crystal & symmetry & system & theory & result \\
\hline
tetragonal MoCuBeB$_2$ & I$\bar{4}$m2, tetragonal & - & PBEsol, harmonic & upper bound over lower bound of the lowest phononic bandgap from DFT-PBEsol (taken as 1 without a gap) 1.24; PBEsol zero-point energy 75.2 meV per atom; S$_{vib}$ (298 K, PBEsol) 82.0 J/(mol K) \\
triclinic KNaBe$_2$F$_6$ & P1, triclinic & - & PBEsol, harmonic & upper bound over lower bound of the lowest phononic bandgap from DFT-PBEsol (taken as 1 without a gap) 1.08; PBEsol zero-point energy 63.7 meV per atom; S$_{vib}$ (298 K, PBEsol) 248 J/(mol K) \\
tetragonal BaTe$_3$ & P$\bar{4}$2$_1$m, tetragonal & - & PBEsol, harmonic & upper bound over lower bound of the lowest phononic bandgap from DFT-PBEsol (taken as 1 without a gap) 1; PBEsol zero-point energy 15.5 meV per atom; S$_{vib}$ (298 K, PBEsol) 199.2 J/(mol K); harmonic C$_v$(298 K) from PBEsol 98.4 J/(mol K) \\
IrZn & P-6m2 & element: Zn & PBEsol, harmonic & upper bound over lower bound of the lowest phononic bandgap from DFT-PBEsol (taken as 1 without a gap) 1.07; PBEsol zero-point energy 27.7 meV per atom; S$_{vib}$ (298 K, PBEsol) 70.8 J/(mol K); harmonic C$_v$(298 K) from PBEsol 47.6 J/(mol K); mean vibration frequency ⟨ω⟩ of zinc atoms with the PBEsol functional 173 cm⁻¹; 1D u$_{rms}$ (Zn, 298 K, PBEsol) 0.075 Å \\
half-Heusler TiPtGe & F-43m & element: Ge & PBEsol, harmonic & upper bound over lower bound of the lowest phononic bandgap from DFT-PBEsol (taken as 1 without a gap) 1.07; PBEsol zero-point energy 35.3 meV per atom; S$_{vib}$ (298 K, PBEsol) 91.2 J/(mol K); mean vibration frequency ⟨ω⟩ of germanium atoms with the PBEsol functional 186 cm⁻¹; PBEsol average force constant of germanium 157 N/m; 1D u$_{rms}$ (Ge, 0 K, PBEsol) 0.0374 Å \\
Os2SiB2 & I4/mmm & - & PBEsol, harmonic & upper bound over lower bound of the lowest phononic bandgap from DFT-PBEsol (taken as 1 without a gap) 1.19; PBEsol zero-point energy 68.9 meV per atom; S$_{vib}$ (298 K, PBEsol) 89.0 J/(mol K) \\
Rb2TlIn2 & I4/mmm & - & harmonic phonons (PBEsol, with r2SCAN's Born charges) & upper bound over lower bound of the lowest phononic bandgap from DFT-PBEsol (taken as 1 without a gap) 1; PBEsol zero-point energy 12.6 meV per atom; S$_{vib}$ (298 K, PBEsol) 290.0 J/(mol K); harmonic C$_v$(298 K) from PBEsol 123.0 J/(mol K) \\
tetragonal Mn$_2$NH & P4/mmm, tetragonal & - & PBEsol, harmonic & upper bound over lower bound of the lowest phononic bandgap from DFT-PBEsol (taken as 1 without a gap) 1.3; PBEsol zero-point energy 80.5 meV per atom; S$_{vib}$ (298 K, PBEsol) 67.2 J/(mol K); harmonic C$_v$(298 K) from PBEsol 68.8 J/(mol K) \\
tetragonal CsBaI$_3$ & P4/nmm, tetragonal & - & PBEsol, harmonic & upper bound over lower bound of the lowest phononic bandgap from DFT-PBEsol (taken as 1 without a gap) 1; PBEsol zero-point energy 11.1 meV per atom; S$_{vib}$ (298 K, PBEsol) 288.0 J/(mol K); harmonic C$_v$(298 K) from PBEsol 124.0 J/(mol K) \\
cubic Ca$_4$Rh$_6$TlP$_6$ & Im$\bar{3}$m, cubic & - & PBEsol, harmonic & upper bound over lower bound of the lowest phononic bandgap from DFT-PBEsol (taken as 1 without a gap) 1.1; PBEsol zero-point energy 38.6 meV per atom; S$_{vib}$ (298 K, PBEsol) 496 J/(mol K) \\
rhombohedral LiSmS$_2$ & R$\bar{3}$m, rhombohedral & - & PBEsol, harmonic & upper bound over lower bound of the lowest phononic bandgap from DFT-PBEsol (taken as 1 without a gap) 1; PBEsol zero-point energy 34.3 meV per atom; S$_{vib}$ (298 K, PBEsol) 126.0 J/(mol K) \\
trigonal LiRhSe$_2$ & P$\bar{3}$m1, trigonal & - & PBEsol, harmonic & upper bound over lower bound of the lowest phononic bandgap from DFT-PBEsol (taken as 1 without a gap) 1.13; PBEsol zero-point energy 35.9 meV per atom; S$_{vib}$ (298 K, PBEsol) 118.4 J/(mol K) \\
Tb2GeTe & R-3m & - & PBEsol, harmonic & upper bound over lower bound of the lowest phononic bandgap from DFT-PBEsol (taken as 1 without a gap) 1.07; PBEsol zero-point energy 22.0 meV per atom; S$_{vib}$ (298 K, PBEsol) 163.2 J/(mol K) \\
monoclinic BaSnS$_2$ & P2$_1$/c, monoclinic & - & PBEsol, harmonic & upper bound over lower bound of the lowest phononic bandgap from DFT-PBEsol (taken as 1 without a gap) 1.28; PBEsol zero-point energy 26.8 meV per atom; S$_{vib}$ (298 K, PBEsol) 158.0 J/(mol K) \\
BiAl(BO3)2 & R-3 & - & PBEsol, harmonic & upper bound over lower bound of the lowest phononic bandgap from DFT-PBEsol (taken as 1 without a gap) 1.09; PBEsol zero-point energy 97.5 meV per atom; S$_{vib}$ (298 K, PBEsol) 155 J/(mol K); harmonic C$_v$(298 K) from PBEsol 157 J/(mol K) \\
PdSnS & P213 & - & PBEsol, harmonic & upper bound over lower bound of the lowest phononic bandgap from DFT-PBEsol (taken as 1 without a gap) 1.22; PBEsol zero-point energy 34.0 meV per atom; S$_{vib}$ (298 K, PBEsol) 95.4 J/(mol K) \\
hexagonal RuOsB$_2$ & P$\bar{6}$m2, hexagonal & element: Ru & PBEsol, harmonic & upper bound over lower bound of the lowest phononic bandgap from DFT-PBEsol (taken as 1 without a gap) 1.63; PBEsol zero-point energy 73.0 meV per atom; S$_{vib}$ (298 K, PBEsol) 67.6 J/(mol K); mean vibration frequency ⟨ω⟩ of ruthenium atoms with the PBEsol functional 244 cm⁻¹; PBEsol average force constant of ruthenium 392 N/m; 1D u$_{rms}$ (Ru, 0 K, PBEsol) 0.0276 Å \\
Cs2CaThO4 & Pnnm & element: Th & PBEsol, harmonic & upper bound over lower bound of the lowest phononic bandgap from DFT-PBEsol (taken as 1 without a gap) 1; PBEsol zero-point energy 39.2 meV per atom; S$_{vib}$ (298 K, PBEsol) 249.6 J/(mol K); harmonic C$_v$(298 K) from PBEsol 179.2 J/(mol K); mean vibration frequency ⟨ω⟩ of thorium atoms with the PBEsol functional 125 cm⁻¹; 1D u$_{rms}$ (Th, 298 K, PBEsol) 0.072 Å \\
Si3O4NF & Cm & - & PBEsol, harmonic & upper bound over lower bound of the lowest phononic bandgap from DFT-PBEsol (taken as 1 without a gap) 1.03; PBEsol zero-point energy 99.9 meV per atom; S$_{vib}$ (298 K, PBEsol) 134.1 J/(mol K) \\
orthorhombic KLu$_2$F$_7$ & Cmmm, orthorhombic & - & PBEsol, harmonic & upper bound over lower bound of the lowest phononic bandgap from DFT-PBEsol (taken as 1 without a gap) 1; PBEsol zero-point energy 43.5 meV per atom; S$_{vib}$ (298 K, PBEsol) 277 J/(mol K); harmonic C$_v$(298 K) from PBEsol 220 J/(mol K) \\
triclinic RbNbBr$_2$Cl$_4$ & P$\bar{1}$, triclinic & element: Rb & PBEsol, harmonic & upper bound over lower bound of the lowest phononic bandgap from DFT-PBEsol (taken as 1 without a gap) 1.5; PBEsol zero-point energy 24.7 meV per atom; S$_{vib}$ (298 K, PBEsol) 365.6 J/(mol K); harmonic C$_v$(298 K) from PBEsol 189.6 J/(mol K); mean vibration frequency ⟨ω⟩ of rubidium atoms with the PBEsol functional 41 cm⁻¹ \\
rhombohedral Ti$_2$CN & R$\bar{3}$m, rhombohedral & element: Ti & PBEsol, harmonic & upper bound over lower bound of the lowest phononic bandgap from DFT-PBEsol (taken as 1 without a gap) 1.14; PBEsol zero-point energy 79.7 meV per atom; S$_{vib}$ (298 K, PBEsol) 53.6 J/(mol K); mean vibration frequency ⟨ω⟩ of titanium atoms with the PBEsol functional 287 cm⁻¹; PBEsol average force constant of titanium 251 N/m; 1D u$_{rms}$ (Ti, 0 K, PBEsol) 0.0367 Å \\
orthorhombic Ta$_2$VCAs & Cmcm, orthorhombic & - & PBEsol, harmonic & upper bound over lower bound of the lowest phononic bandgap from DFT-PBEsol (taken as 1 without a gap) 1.95; PBEsol zero-point energy 50.7 meV per atom; S$_{vib}$ (298 K, PBEsol) 133.0 J/(mol K); harmonic C$_v$(298 K) from PBEsol 104.5 J/(mol K) \\
hexagonal K$_6$PdTe$_2$ & P$\bar{6}$, hexagonal & - & PBEsol, harmonic & upper bound over lower bound of the lowest phononic bandgap from DFT-PBEsol (taken as 1 without a gap) 1; PBEsol zero-point energy 15.4 meV per atom; S$_{vib}$ (298 K, PBEsol) 456.3 J/(mol K); harmonic C$_v$(298 K) from PBEsol 221.4 J/(mol K) \\